Calculations on CoGaZr [P$\bar{6}$2m, no. 189] with r²SCAN+DMFT at 600 K with a fixed double counting yield a light transmittance τ$_{v}$ (metal film, thickness 10 nm, DMFT) of 16 %, a PM-phase bandgap E$_{g}$ in the DMFT calculation of optical spectra of 0.0 eV, a ratio of DMFT to DFT optical spectral weight up to 0.5 eV of 91 %, an optical absorption coefficient α at λ = 5000 nm (DMFT) of 25.2 per μm, a DMFT reflectance at 5000 nm of 83 % and a solar absorptance α$_{s}$ of a planar surface (DMFT) of 44.5 %.